Simulation summary

Crystal  Space group  Method  Volume [Å³ per atom]
Y2W4Zn3C3  C2/c  r2SCAN meta-GGA  15
Ti6CN2  P-31m, trigonal  DFT (PBEsol)  12